First-principles data

| crystal | symmetry | case | method | remark | result |
|---|---|---|---|---|---|
| ZnYCsSe<sub>3</sub> | No. 63 | holes | r2SCAN + SOC | - | thermoelectric power (TEP) at 900 K with doping of 1e+18 per cubic centimetre 667 μV/K; thermoelectric power (TEP) at 900 K with doping of 1e+19 per cubic centimetre 469 μV/K; thermoelectric power (TEP) at 900 K with doping of 1e+20 per cubic centimetre 276 μV/K; thermoelectric power (TEP) at 900 K with doping of 1e+21 per cubic centimetre 116 μV/K |
| Ti<sub>3</sub>TeSe<sub>2</sub> | No. 12 | - | LDA | - | D(E) averaged from about 0.4 eV below to about 0.4 eV above E<sub>F</sub> 0.751 states/eV per atom |
| Hg2SO4 | P2/c | - | r2SCAN+rVV10 | - | elastic stiffness C11 128 GPa; elastic stiffness C12 37.9 GPa; elastic stiffness C13 43.1 GPa; elastic stiffness C22 49.1 GPa; elastic stiffness C23 37.7 GPa; elastic stiffness C33 61.3 GPa |
| AgTiVO5 | C2/c | - | r²SCAN | has imaginary modes; without LO-TO splitting | highest optical phonon frequency at Γ 914 cm^-1 |
| AlEuTeO<sub>6</sub> | No. 149 | - | r²SCAN | - | number of 5d electrons per europium atom in filled states 1.0; europium 5d band centre (filled states only, valence band top at zero) -2.92 eV; number of 4f electrons per europium atom in filled states 6.2; europium 4f band centre (filled states only, valence band top at zero) -0.91 eV; number of 3p electrons per aluminum atom in filled states 0.6; aluminum 3p band centre (filled states only, valence band top at zero) -3.65 eV |
| beta-gallium(III) oxide | No. 12 | Li–Li complex (Li<sub>Ga</sub>–Li<sub>Ga</sub>) | r²SCAN | Li_Ga–Li_Ga(-4) may not be converged | association energy (energy cost of separating the pair) for (Li<sub>Ga</sub>–Li<sub>Ga</sub>)<sup>4-</sup> from Li<sub>Ga</sub><sup>2-</sup> + Li<sub>Ga</sub><sup>2-</sup> -1.51 eV |
| MnBaS<sub>3</sub> | No. 15 | - | r²SCAN | - | energy above the hull (EAH) 0.0 meV per atom; cohesive energy 4.31 eV atom⁻¹; ρ<sub>calc</sub> 4.27 g cm⁻³ |
| AlCu<sub>2</sub>GeTe<sub>4</sub> | No. 121 | - | r2SCAN+rVV10 | - | nearest-neighbour Cu–Te distance 2.56 Å; nearest-neighbour Al–Te distance 2.63 Å; nearest-neighbour Ge–Te distance 2.77 Å |
| InAlTe3 | Cc | - | r2SCAN+rVV10 | - | nearest-neighbour Al–Te distance 2.55 Å; nearest-neighbour In–Te distance 2.74 Å |
| Ag2CdSiSe3S | Cm | interstitial H | r2SCAN+rVV10, against HSE06's band edges | - | depth of the defect's deepest level from the nearer band edge 0.48 eV; donor ionisation energy (E<sub>C</sub> − E<sub>D</sub>) 0.48 eV; E<sub>A</sub> − E<sub>V</sub> 1.04 eV; H⁺ interstitial formation energy at the valence band edge 0.74 eV |
| BaSi<sub>4</sub>O<sub>9</sub> | No. 5 | - | r2SCAN+rVV10 | - | heat of formation -3.11 eV atom⁻¹ |
| NaSbF6 | P21/c | - | HSE06 | - | calculated minimum direct band gap 7.81 eV |
| NO2 | P-1 | at 2 GPa | HSE06+D3 | - | min. optical phonon freq. at Γ (imag. as negative) 87.57 cm^-1 |
| milotaite (PdSbSe) | - | (100) facet | RPBE | - | DFT-RPBE adsorption energy E<sub>ads</sub> of H 0.28 eV |
| Y2GeO5 | C2/c | Co substituting for Ge, 1 in 4 | GW (G₀W₀@r2SCAN) | doubtful | calculated largest energy gap near the Fermi level 3.654 eV |
| Sn<sub>4</sub>RhNi<sub>2</sub> | No. 166 | - | r²SCAN | - | Ni-3d N(E<sub>F</sub>) per eV per Ni atom 0.38; Rh-4d N(E<sub>F</sub>) per eV per Rh atom 0.45; Sn-5s N(E<sub>F</sub>) per eV per Sn atom 0.049; Sn-5p N(E<sub>F</sub>) per eV per Sn atom 0.25 |